Simulation summary

## Sc$_{4}$Ni$_{2}$Al (P6$_{3}$/mmc, hexagonal)
r²SCAN results
hull distance: 100 meV/atom
E$_{coh}$: 4.49 eV per atom
total density of states (TDOS) at E$_{F}$: 0.78 per eV per atom
Sommerfeld parameter γ from the bare DOS at E$_{F}$: 12.88 mJ/(mol K²)
mass density: 4.22 g/cm3